According to DFT (PBEsol), Ca2Pd3PtAs3 in Imm2 has a rise of pressure for each kelvin at fixed volume and 300 K by PBEsol of 2.61 MPa/K. At the DFT (PBE) level, Lu2PuB2 in P-6m2 shows a density of 11.60 g/cm³, an energy above competing phases of 75 meV/atom, a cohesive energy of 5.18 eV/atom and a states at Fermi level of 1.32 per eV per atom. At the HSEsol level, Ba2P2S6 in P21/c shows a net magnetic moment of 0.00 μB/atom. According to r²SCAN+rVV10, Ge(SO4)(TeO3) in P3 has a density of 4.43 g/cm³, an energy above competing phases of 54 meV/atom and a cohesive energy of 4.36 eV/atom. At the r²SCAN+rVV10 level, BaTc2As2 in I4/mmm shows a formation energy of -0.63 eV/atom. At the a fit to the RPA's screening (on r²SCAN's bands) level, Y3O3BrCl2 in Cmme shows an inverse range of the screening of 1.36 Å⁻¹. At the r²SCAN+rVV10 level, KNa3TeO5 in C2/m shows a density of 3.57 g/cm³, an energy above competing phases of 33 meV/atom and a cohesive energy of 3.80 eV/atom. Experiment gives CdSe (P63mc) a linear thermal expansion coefficient of 3.8 10⁻⁶/K (300 K). At the DFT (PBEsol) level, zinc-blende CdSe (remark: doubtful) shows a mean linear thermal expansion coefficient at 300 K of 3.793 10⁻⁶/K. According to DFT (PBEsol), Cs3Bi in Fm-3m has a Poisson's ratio (Hill average) of 0.292. When Ni (Fm-3m) is measured, the saturation moment per atom is 0.6 μB (fcc). At the r²SCAN+rVV10 level, Ni shows a net magnetic moment of 0.74 μB/atom. At the DFT (r2SCAN) level, Li5CuN2 in Immm shows a density of 2.45 g/cm³, an energy above competing phases of -18 meV/atom and a cohesive energy of 3.10 eV/atom. According to DFT (PBE), CsCl-type ThBi has a formation energy of -0.55 eV/atom.